PET-MAD-S 1.6 (machine-learned potential) run on Sc2GaN3 [I4/mmm] finished: average volume per atom = 10.8 A^3/atom
r²SCAN run on Al4Co8Fe3Hf [Pm-3m] finished: average volume per atom = 11.9 A^3/atom